First-principles data

HfSeS (space group P21/m)
functional: r2SCAN+rVV10
energy cost of selenium loss to the elemental solid: 1.45 eV per Se atom
weight loss as selenium in the first decomposition step: 6.8 %